crystal; symmetry; case; functional; result
AuCN; P6mm; at 300 K; r²SCAN+rVV10; "third-order force as a percentage of the second-order force for classical thermal displacements 16; percentage share of four-phonon interactions in the scattering of heat-conducting phonons 30; tunnelling contribution as a percentage of thermal conductivity 1"
orthorhombic Cu1 S3 Ta1; No. 62; at 300 K; r²SCAN; "third-order force as a percentage of the second-order force for classical thermal displacements 18; percentage share of four-phonon interactions in the scattering of heat-conducting phonons 6; tunnelling contribution as a percentage of thermal conductivity 1"
rhombohedral C1 F2 Sc2; No. 166; at 300 K; r²SCAN+rVV10; "third-order force as a percentage of the second-order force for classical thermal displacements 15; percentage share of four-phonon interactions in the scattering of heat-conducting phonons 7; tunnelling contribution as a percentage of thermal conductivity 1"
monoclinic F1 O3 V1 Zn1; No. 11; at 300 K; r²SCAN; "third-order force as a percentage of the second-order force for classical thermal displacements 15; percentage share of four-phonon interactions in the scattering of heat-conducting phonons 19; tunnelling contribution as a percentage of thermal conductivity 32"
rhombohedral F6 Ge1 Pd1; No. 148; at 600 K; r²SCAN; "third-order force as a percentage of the second-order force for classical thermal displacements 25; percentage share of four-phonon interactions in the scattering of heat-conducting phonons 26; tunnelling contribution as a percentage of thermal conductivity 12"
cubic N4 Ti3 V1; No. 221; at 300 K; r²SCAN; "third-order force as a percentage of the second-order force for classical thermal displacements 13; percentage share of four-phonon interactions in the scattering of heat-conducting phonons 28; tunnelling contribution as a percentage of thermal conductivity 1"
monoclinic Mn1 Sb1 Se4; No. 12; at 600 K; r²SCAN+rVV10; "third-order force as a percentage of the second-order force for classical thermal displacements 28; percentage share of four-phonon interactions in the scattering of heat-conducting phonons 11; tunnelling contribution as a percentage of thermal conductivity 2"
triclinic Ba1 Co1 O8 S2; No. 2; at 300 K; r²SCAN+U; third-order force as a percentage of the second-order force for classical thermal displacements 13
hexagonal S1 Sb3 Zr5; No. 193; at 600 K; r²SCAN; "third-order force as a percentage of the second-order force for classical thermal displacements 21; percentage share of four-phonon interactions in the scattering of heat-conducting phonons 17; tunnelling contribution as a percentage of thermal conductivity 17"
monoclinic Cu2 Mg1 S1 Se3 Si1; No. 8; at 300 K; r²SCAN; "third-order force as a percentage of the second-order force for classical thermal displacements 20; percentage share of four-phonon interactions in the scattering of heat-conducting phonons 13; tunnelling contribution as a percentage of thermal conductivity 2"
orthorhombic AlTaO4 (aluminum tantalate); No. 30; at 300 K; r²SCAN; "third-order force as a percentage of the second-order force for classical thermal displacements 12; percentage share of four-phonon interactions in the scattering of heat-conducting phonons 3; tunnelling contribution as a percentage of thermal conductivity 6"
orthorhombic Ba2 In1 Se5 Y1; No. 36; at 300 K; r²SCAN+rVV10; "third-order force as a percentage of the second-order force for classical thermal displacements 21; percentage share of four-phonon interactions in the scattering of heat-conducting phonons 6; tunnelling contribution as a percentage of thermal conductivity 8"
hexagonal As1 Ba1 Li1; No. 187; at 600 K; r²SCAN+rVV10; "third-order force as a percentage of the second-order force for classical thermal displacements 26; percentage share of four-phonon interactions in the scattering of heat-conducting phonons 23; tunnelling contribution as a percentage of thermal conductivity 3"
cubic Mg3 Se4 Zn1; No. 215; at 300 K; r²SCAN+rVV10; "third-order force as a percentage of the second-order force for classical thermal displacements 21; percentage share of four-phonon interactions in the scattering of heat-conducting phonons 16; tunnelling contribution as a percentage of thermal conductivity 1"
cubic N8 Ti7 Zr1; No. 225; at 600 K; r²SCAN; "third-order force as a percentage of the second-order force for classical thermal displacements 20; percentage share of four-phonon interactions in the scattering of heat-conducting phonons 27"
MgIn2S4; Fd-3m; at 600 K; r²SCAN; "third-order force as a percentage of the second-order force for classical thermal displacements 26; percentage share of four-phonon interactions in the scattering of heat-conducting phonons 14; tunnelling contribution as a percentage of thermal conductivity 13"
IrGe; Pnma; at 300 K; r²SCAN; "third-order force as a percentage of the second-order force for classical thermal displacements 19; percentage share of four-phonon interactions in the scattering of heat-conducting phonons 5; tunnelling contribution as a percentage of thermal conductivity 3"
BiGeSbO6; P-31c; at 300 K; r²SCAN; "third-order force as a percentage of the second-order force for classical thermal displacements 13; percentage share of four-phonon interactions in the scattering of heat-conducting phonons 7; tunnelling contribution as a percentage of thermal conductivity 7"
Sc2Ti2O7; C2/m; at 300 K; r²SCAN; "third-order force as a percentage of the second-order force for classical thermal displacements 15; percentage share of four-phonon interactions in the scattering of heat-conducting phonons 13; tunnelling contribution as a percentage of thermal conductivity 8"
Bi3Te2S; P-3m1; at 300 K; r²SCAN+rVV10; "third-order force as a percentage of the second-order force for classical thermal displacements 21; percentage share of four-phonon interactions in the scattering of heat-conducting phonons 14; tunnelling contribution as a percentage of thermal conductivity 11"
hexagonal Cu6 S8 Si1 W1; No. 186; at 600 K; r²SCAN; "third-order force as a percentage of the second-order force for classical thermal displacements 28; percentage share of four-phonon interactions in the scattering of heat-conducting phonons 20; tunnelling contribution as a percentage of thermal conductivity 6"
orthorhombic KAuO2 (potassium aurate); No. 47; at 600 K; r²SCAN; "third-order force as a percentage of the second-order force for classical thermal displacements 22; percentage share of four-phonon interactions in the scattering of heat-conducting phonons 27; tunnelling contribution as a percentage of thermal conductivity 4"
monoclinic neodymium phosphate; -; at 600 K; r²SCAN; "third-order force as a percentage of the second-order force for classical thermal displacements 18; percentage share of four-phonon interactions in the scattering of heat-conducting phonons 14; tunnelling contribution as a percentage of thermal conductivity 23"
monoclinic Ni1 Ru1 Se4; No. 14; at 600 K; r²SCAN; "third-order force as a percentage of the second-order force for classical thermal displacements 18; percentage share of four-phonon interactions in the scattering of heat-conducting phonons 13; tunnelling contribution as a percentage of thermal conductivity 4"
SnPO3F; P21/c; at 300 K; r²SCAN+rVV10; "third-order force as a percentage of the second-order force for classical thermal displacements 14; percentage share of four-phonon interactions in the scattering of heat-conducting phonons 20; tunnelling contribution as a percentage of thermal conductivity 14"
orthorhombic MgSeO4 (magnesium selenate); No. 62; at 300 K; r²SCAN; "third-order force as a percentage of the second-order force for classical thermal displacements 15; percentage share of four-phonon interactions in the scattering of heat-conducting phonons 12; tunnelling contribution as a percentage of thermal conductivity 16"
monoclinic Mg3 O8 Ta2; No. 15; at 300 K; r²SCAN; "third-order force as a percentage of the second-order force for classical thermal displacements 16; percentage share of four-phonon interactions in the scattering of heat-conducting phonons 5; tunnelling contribution as a percentage of thermal conductivity 10"
hexagonal Ca1 Pd1 Te1; No. 194; at 300 K; r²SCAN; "third-order force as a percentage of the second-order force for classical thermal displacements 26; percentage share of four-phonon interactions in the scattering of heat-conducting phonons 25; tunnelling contribution as a percentage of thermal conductivity 10"
β-mercuric chromate; -; at 300 K; r²SCAN; "third-order force as a percentage of the second-order force for classical thermal displacements 15; percentage share of four-phonon interactions in the scattering of heat-conducting phonons 27; tunnelling contribution as a percentage of thermal conductivity 26"
orthorhombic S3 Sn1 Sr1; No. 63; at 300 K; r²SCAN; "third-order force as a percentage of the second-order force for classical thermal displacements 19; percentage share of four-phonon interactions in the scattering of heat-conducting phonons 6; tunnelling contribution as a percentage of thermal conductivity 5"
TiAl3-type Pd3In; -; at 300 K; r²SCAN; "third-order force as a percentage of the second-order force for classical thermal displacements 20; percentage share of four-phonon interactions in the scattering of heat-conducting phonons 11; tunnelling contribution as a percentage of thermal conductivity 6"
orthorhombic ZnIn2O4 (zinc indate); No. 62; at 300 K; r²SCAN; "third-order force as a percentage of the second-order force for classical thermal displacements 17; percentage share of four-phonon interactions in the scattering of heat-conducting phonons 6; tunnelling contribution as a percentage of thermal conductivity 7"